crystal & symmetry & system & method & remark & result \\
\hline
LaCuO$_3$ (11$\bar{2}$0) grown on Zr$_5$Si$_3$ (10$\bar{1}$0), coincidence cell 2 & - & - & r²SCAN+rVV10 & - & work per unit area to separate the interface into two free surfaces 6.34 J/m2; d$_{min}$ (film–substrate) 2.05 Å; work function difference (LaCuO$_3$ minus Zr$_5$Si$_3$) 2.21 eV \\
MnV2O5 & Cmcm & - & Meep, on r²SCAN+U with the gap of HSE06 & - & wire-grid polarisation extinction ratio for 193 nm light 16.3 dB; wire-grid transmission for the passed polarisation at 193 nm 41 % \\
a-HfZrYO$_x$N$_y$ (Hf:Zr:Y = 76:17:7, O:N = 53:47) & - & - & r²SCAN+rVV10 & a learned potential made the glass & harmonic lattice specific heat C$_V$ at 500 K 0.318 J g⁻¹ K⁻¹; harmonic lattice specific heat C$_V$ at 600 K 0.329 J g⁻¹ K⁻¹ \\
orthorhombic Pd$_4$GaSi & Pnma, no. 62 & - & r2SCAN & - & number of electrons in occupied 3p states per Si atom 2.7; occupied Si 3p band center relative to the Fermi level -4.56 eV \\
triclinic TiV$_3$O$_8$ & P1, no. 1 & temperature: 300 K & r²SCAN+U & - & κ$_L$ 7.9 W/mK; isotope-pure lattice thermal conductivity (LTC) 7.9 W/mK; lattice thermal conductivity at a grain size of 100 nm 5.4 W/mK; thermal diffusivity due to phonons 3.0 mm²/s; C$_V$ per unit volume 2.62 MJ/(m³ K); heat-capacity-weighted mean anharmonic linewidth relative to frequency (%) 1.7 \\
orthorhombic CuRh$_2$F$_{11}$ & Iba2, no. 45 & - & r²SCAN+rVV10 & - & formation energy -1.6 eV atom⁻¹ \\
rhombohedral Sr$_2$CuZn$_6$Al & R$\bar{3}$m, no. 166 & - & r2SCAN & - & formation energy -0.2 eV atom⁻¹ \\
hexagonal CrCoGe & P6$_3$/mmc, no. 194 & As substitutional on Ge (AsGe), sublattice concentration 1/12 & PBEsol+DMFT & - & maximum PM-phase persistent d-shell moment 2.264 μB; max. d-shell μ$_{inst}$ 2.851 μB \\
Sr6SnGeNF & F-43m & - & SevenNet-0+D3(BJ) (machine-learned potential) & without LO-TO splitting & ω$_{max}$(Γ) 354 cm-1 \\
tetragonal CaNiSn & P4/nmm, no. 129 & - & r²SCAN+rVV10 & - & calculated band gap 0.0 eV \\
monoclinic Mg$_4$Mo$_2$O$_9$ & C2/c, no. 15 & - & r²SCAN+U & - & maximum magnetic moment on an individual atom 0.49 μB; magnetisation μ$_{0M}$ 0.15 T; E(lowest non-FM order) − E(FM) 1 meV per magnetic atom \\
hexagonal CeCuGe & P6$_3$/mmc, no. 194 & - & r2SCAN & - & unscreened Drude plasma energy 1.54 eV; minimum unscreened plasma energy over polarizations 0.75 eV; lowest plasmon energy 13.90 eV; fraction of incident sunlight absorbed by an opaque specimen 51 %; light transmittance τ$_v$ of a 10 nm layer 31 %; width of the photon-energy range with hyperbolic dispersion 0.00 eV \\
monoclinic Y$_6$P$_2$Te$_3$Se & C2/m, no. 12 & - & HSE06 & - & calculated band gap 0.0 eV \\
trigonal Mn$_2$PdO$_6$ & P$\bar{3}$1m, no. 162 & - & r²SCAN+U+rVV10 & - & hole effective mass m$_h$* in the (001) plane 1.7 m₀; c-axis hole effective mass 2.1 m₀ \\
monoclinic CaGa$_2$O$_4$ & - & F substitutional on O (FO), atomic position 4e: 0.03, 0.53, 0.82 & r²SCAN with HSE06 band edges & - & (+1/−1) level relative to the valence band maximum 4.11 eV; (+1/−1) level's depth below the conduction band minimum 0.77 eV \\
tetragonal Cu$_2$FeSiS$_4$ & I$\bar{4}$2m, no. 121 & - & r2SCAN & - & Cu RMS displacement per axis at 298 K 0.117 Å; Fe RMS displacement per axis at 298 K 0.101 Å; Si RMS displacement per axis at 298 K 0.083 Å; S RMS displacement per axis at 298 K 0.090 Å \\
tetragonal CrPd$_6$Ag & P4/mmm, no. 123 & - & r2SCAN & - & logarithmic volume derivative of the magnetic moment 0.64; inverse volume compressibility 164 GPa \\
Ca4ZrNb3N8 & R-3m & - & r2SCAN & - & bulk elastic modulus 197 GPa \\
orthorhombic NdTe$_3$ & Cmcm, no. 63 & - & r²SCAN+rVV10 & - & real part of the dielectric function at 633 nm -2.2; imaginary part of the dielectric constant at a wavelength of 633 nm 2.7 \\
hexagonal KLiTe & P$\bar{6}$m2, no. 187 & - & PET-MAD-S 1.6+D3(BJ) (machine-learned potential) & - & formation energy -1.2 eV atom⁻¹ \\
BiAl₂S₄ (bismuth aluminum sulfide) & P4/nnc & (110) surface, a half layer of Bi termination above S, from the bulk band edges & HSE06 & - & CBM depth below vacuum 2.6 eV \\
hexagonal GaN (10$\bar{1}$0) covered by GdScO$_3$ (110) & - & - & r²SCAN+rVV10 with HSE06 band edges & 4f levels left out & valence band offset of GdScO$_3$ with respect to GaN -1.15 eV; conduction band offset of GdScO$_3$ with respect to GaN 1.94 eV \\
hexagonal HgP$_2$ & P6$_3$/mmc, no. 194 & - & r²SCAN+rVV10 shifted to the HSE06 gap & - & refractive index in the long-wavelength limit 4.43; ε$_∞$ 19.6; optical constant n at 589 nm 3.54; optical birefringence (λ → ∞) 0.727; Δn(589 nm) 0.159; direct-transition absorption onset at α = 1 × 10⁴ cm⁻¹ 0.63 eV \\
monoclinic Y$_4$AuAsTe$_2$ & P2/m, no. 10 & - & r²SCAN+rVV10 & - & elastic tensor component C$_{44}$ 45.1 GPa; elastic tensor component C$_{55}$ 45.5 GPa; elastic tensor component C$_{66}$ 34.2 GPa; elastic tensor component C$_{15}$ -16.3 GPa; elastic tensor component C$_{25}$ 22.9 GPa; elastic tensor component C$_{35}$ -0.2 GPa \\
a-O$_{0.6667}$Ti$_{0.3333}$ & - & interstitial Br ($\mathrm{Br_{i}}$) & HSE06 & this method missed its lab check; a learned potential made the glass & site-to-site standard deviation of the vertical transition level (0 → +1) relative to the valence band maximum 0.40 eV; site-to-site standard deviation of the vertical transition level (0 → -1) relative to the valence band maximum 0.28 eV; site-to-site standard deviation of the vertical transition level (-1 → 0) relative to the valence band maximum 0.24 eV \\
As (0001) grown on SiB$_3$ (110) & - & - & r²SCAN+rVV10 & this method failed a lab check: work of separation & work per unit area to separate the interface into two free surfaces 1.69 J/m2 \\
LuBiO2 & R-3m & - & r2SCAN & - & electronic density of states N(E$_F$) with SO coupling 0.13 per eV per atom \\
orthorhombic ScRuGe & Pnma, no. 62 & - & r2SCAN & - & real part of the dielectric function at 633 nm 4.3; imaginary part of the dielectric constant at a wavelength of 633 nm 19 \\
YIrPO & P4/nmm & - & r2SCAN & - & atomic volume 16 A^3/atom \\
cubic Cs$_2$CaCdF$_6$ & Fm$\bar{3}$m, no. 225 & - & r2SCAN & - & shear modulus 29 GPa; elastic modulus 75 GPa \\
Zr$_{0.75}$Ti$_{0.25}$ amorphous alloy & - & - & r2SCAN & a learned potential made the glass & mass density 6.123 g cm⁻³; mean number of nearest neighbours 12.065; average nearest-neighbor bond length 3.123 Å; E$_{form}$ 0.136 eV atom⁻¹ \\
monoclinic Ru$_2$P$_2$SeS & Pc, no. 7 & (2,2) superlattice & HSE06 & - & formation energy -0.7 eV atom⁻¹ \\